tetragonal GaAlP$_2$ (P$\bar{4}$m2), Al monovacancy (V$_{\mathrm{Al}}$), defect formation energy minimized over growth conditions / r²SCAN with HSE06 band edges (remark: further charges may be stable) / formation energy with Fermi level at valence band top (charge +3) 1.17 eV / formation energy with Fermi level at valence band top (charge +2) 1.85 eV / formation energy with Fermi level at valence band top (charge +1) 2.43 eV / formation energy with Fermi level at valence band top (charge 0) 3.93 eV / formation energy with Fermi level at valence band top (charge -1) 4.65 eV / formation energy with Fermi level at valence band top (charge -2) 5.83 eV
Cs3YSb2 (Ibam) / r²SCAN + spin-orbit coupling / r2SCAN gap with the coupling 1.18 eV
cubic Fr$_2$KTlCl$_6$ (Fm$\bar{3}$m) / r²SCAN+rVV10 shifted to the HSE06 gap / onset of direct absorption at 10 per μm 4.45 eV / direct absorption at 589 nm 0.00 per μm / efficiency of an ideal solar cell 0.5 μm thick by direct absorption 0.0 %
triclinic Ag$_4$Cu$_5$(001) surface (P$\bar{1}$), 11.6-Å-thick slab / HSE06 hybrid DFT / work function 3.96 eV
monoclinic hafnium(IV) oxide (P2$_1$/c), Hf monovacancy (V$_{\mathrm{Hf}}$) / HSE06 hybrid DFT (remark: v_Hf(-4) may not be converged; shallow levels aren't counted) / lowest stable charge -4 e
orthorhombic ZnScRhO$_4$ (Imma), p-type conduction / HSE06 + spin-orbit coupling / Seebeck coefficient at 300 K (doping 1e+18 per cm³) 587 μV/K / Seebeck coefficient at 300 K (doping 1e+19 per cm³) 390 μV/K / Seebeck coefficient at 300 K (doping 1e+20 per cm³) 205 μV/K / Seebeck coefficient at 300 K (doping 1e+21 per cm³) 84 μV/K
orthorhombic Na$_2$Si$_2$S$_5$ (Cmcm) / r2SCAN meta-GGA / strongest infrared line 519 cm-1 / strongest infrared line's intensity 421 km/mol / total infrared intensity 2506 km/mol / highest polar longitudinal frequency 619 cm-1
BaIrAs (P213) / r²SCAN+rVV10 / interband ε2 (0.5 eV) 20 / interband ε2 (0.75 eV) 19 / interband ε2 (1 eV) 20 / interband ε2 (1.25 eV) 20 / interband ε2 (1.5 eV) 16 / interband ε2 (2 eV) 12
Ta2V3Cr (R-3m) / r2SCAN meta-GGA / absorption of a small sphere in water (400 to 700 nm) 9.0 μm²/μm³ / absorption of a small sphere in water (700 to 1350 nm) 2.7 μm²/μm³
rhombohedral Mg$_2$Cd$_5$STe$_6$ (R3m), +1.2% isotropic strain within the (0001) plane / HSE06 hybrid DFT / strain normal to the (0001) plane -0.927 %
tetragonal Ca$_2$SiB$_2$O$_7$ (P$\bar{4}$2$_1$m) / r2SCAN meta-GGA / electron density of states mass 0.61 m_e / effective density of conduction states at 300 K 1.2e+19 per cm³ / distance to the next conduction band 0.48 eV / hole mass 7.4 m_e / hole density of states mass 16 m_e / effective density of valence states at 300 K 1.6e+21 per cm³
Bi3ReO8 (I213) / r2SCAN meta-GGA / gap slope with pressure -109 meV/GPa / calculated gap slope with log volume 4.58 eV / calculated least direct gap slope with log volume 5.05 eV / hydrostatic bulk modulus 41.8 GPa
Co2NiCu2 (I4mm), (110) surface, 5.2 Å film / MACE-MPA-0 (machine-learned potential) / surface energy 1.91 J/m2
MgPdGa, film, in (10$\bar{1}$0) orientation,, about 8 Å thick, orientation given in the ordered crystal's axes, with indium in place of the outermost gallium / MS0 / work function 4.23 eV
tetragonal LaPd$_2$SbAs (P4/nmm) / r2SCAN meta-GGA / unscreened plasma energy of free electrons 3.82 eV / least unscreened plasma energy over polarisations 2.52 eV / lowest plasmon 12.77 eV / sunlight absorbed by an opaque piece 46 % / daylight through a 10 nm film 30 % / width of hyperbolic range 0.00 eV
monoclinic PtPd$_3$P (C2/m) / r2SCAN meta-GGA / volume 15.1 Å³/atom
Sr(NO3)2 (Pa-3) / r2SCAN meta-GGA / mean electron mass 19.00 m_e
tetragonal BaGd$_2$Mn$_2$O$_7$ (P4$_2$/mnm) / r²SCAN+U / wavelength (dip in reflectance) 480 nm / reflectance (dip in reflectance) 8 %
tetragonal Zr$_3$NbRu$_2$ (P4/mmm) / r2SCAN meta-GGA / resistivity times mean free path along worst axis 19.4 ×10⁻¹⁶ Ω m²
ScMgNi (I4mm) / r2SCAN meta-GGA / resistivity times mean free path along worst axis 14.5 ×10⁻¹⁶ Ω m²
triclinic BaCuHg$_2$F$_8$ (P$\bar{1}$) / r²SCAN+U / energy above hull 64 meV/atom / density 6.83 g/cm³ / formation energy with spin-orbit coupling -2.275 eV/atom
orthorhombic Sn$_4$Sb$_3$Te (Cmmm), I atom occupying a Te lattice site (I$_{\mathrm{Te}}$), site fraction 1/4 / SOGGA11 / density of states within about 0.4 eV of the Fermi level 0.462 states/eV per atom
tetragonal cerium(IV) orthosilicate (CeSiO$_4$) (I4$_1$/amd) / r2SCAN meta-GGA / electron mass (in the ab plane) 38 m_e / electron mass (along c) 33 m_e
tetragonal Ta$_2$W$_2$Ir (I4/mmm) / rMS-RPBEl / density of states within about 0.4 eV of the Fermi level 0.765 states/eV per atom
hexagonal antiperovskite Ba$_3$SbN (P6$_3$/mmc) / r²SCAN+rVV10 / bulk modulus 31 GPa
monoclinic Zr$_4$Co$_3$Rh (Pm) / r2SCAN meta-GGA / net moment 0.02 μB/atom
rhombohedral Cu$_2$AuSn$_4$ (R$\bar{3}$m), pressure: 2.5 GPa / r2SCAN meta-GGA / density of states within about 0.2 eV of the Fermi level 0.358 states/eV per atom
cubic SrCaAu$_2$ (Fm$\bar{3}$m) / PET-MAD-S 1.6 (machine-learned potential) / lowest optical phonon at the zone centre (negative if imaginary) 52.01 cm⁻¹
rhombohedral TlTbSe$_2$ (R$\bar{3}$m) / r²SCAN+rVV10 and r²SCAN / strongest infrared line 126 cm-1 / strongest infrared line's intensity 667 km/mol / total infrared intensity 1007 km/mol / highest polar longitudinal frequency 199 cm-1
monoclinic CsBi (P2$_1$/c) / r²SCAN+rVV10 / mean Bader charge (Cs) 0.69 e / mean Bader charge (Bi) -0.69 e
monoclinic holmium tribromide (HoBr$_3$) (C2/m) / r²SCAN+rVV10 / hole mass (at 3° from the normal to the ab plane) 0.75 m_e / hole mass (at 3° from a) 3.2 m_e / hole mass (along b) 6.5 m_e
rhombohedral Li$_2$CaSnBr$_6$ (R3) / r²SCAN+rVV10 / hole mass (in the ab plane) 2.6 m_e / hole mass (along c) 14 m_e